* Al$_{2}$GaSc in P4/mmm: r2SCAN meta-GGA (remark: metallic, and in good metals electrons carry most of the heat) B/G 1.26, longitudinal sound velocity 6.75 km/s, shear wave velocity 4.19 km/s, Debye velocity 4.62 km/s, Debye temperature (Θ$_{D}$) 537 K, κ$_{L}$,min 1.3 W m⁻¹ K⁻¹
* BaTe$_{2}$ in I4/mcm: r²SCAN+rVV10 B/G 1.85, longitudinal sound velocity 3.19 km/s, shear wave velocity 1.79 km/s, Debye velocity 1.99 km/s, Debye temperature (Θ$_{D}$) 176 K, κ$_{L}$,min 0.33 W m⁻¹ K⁻¹
* Ca$_{2}$PdSi$_{3}$ in Fmmm: r2SCAN meta-GGA (remark: metallic, and in good metals electrons carry most of the heat) B/G 1.62, longitudinal sound velocity 6.17 km/s, shear wave velocity 3.59 km/s, Debye velocity 3.98 km/s, Debye temperature (Θ$_{D}$) 431 K, κ$_{L}$,min 0.98 W m⁻¹ K⁻¹
* RhSi in P2$_{1}$/c: r2SCAN meta-GGA B/G 1.94, longitudinal sound velocity 6.28 km/s, shear wave velocity 3.47 km/s, Debye velocity 3.87 km/s, Debye temperature (Θ$_{D}$) 487 K, κ$_{L}$,min 1.3 W m⁻¹ K⁻¹
* Al$_{2}$Ir$_{2}$La in P4/nmm: r2SCAN meta-GGA (remark: metallic, and in good metals electrons carry most of the heat) B/G 3.04, longitudinal sound velocity 4.44 km/s, shear wave velocity 2.12 km/s, Debye velocity 2.39 km/s, Debye temperature (Θ$_{D}$) 267 K, κ$_{L}$,min 0.68 W m⁻¹ K⁻¹
* S$_{4}$TaY in C2/c: r²SCAN+rVV10 B/G 1.46, longitudinal sound velocity 3.36 km/s, shear wave velocity 2.01 km/s, Debye velocity 2.23 km/s, Debye temperature (Θ$_{D}$) 230 K, κ$_{L}$,min 0.50 W m⁻¹ K⁻¹
* Nb$_{4}$Rh$_{2}$Ta$_{5}$ in C2/m: r2SCAN meta-GGA (remark: metallic, and in good metals electrons carry most of the heat) B/G 3.01, longitudinal sound velocity 4.84 km/s, shear wave velocity 2.32 km/s, Debye velocity 2.61 km/s, Debye temperature (Θ$_{D}$) 301 K, κ$_{L}$,min 0.79 W m⁻¹ K⁻¹
* BaBiPd in P6$_{3}$/mmc: r²SCAN+rVV10 (remark: metallic, and in good metals electrons carry most of the heat) B/G 2.88, longitudinal sound velocity 3.06 km/s, shear wave velocity 1.49 km/s, Debye velocity 1.67 km/s, Debye temperature (Θ$_{D}$) 158 K, κ$_{L}$,min 0.34 W m⁻¹ K⁻¹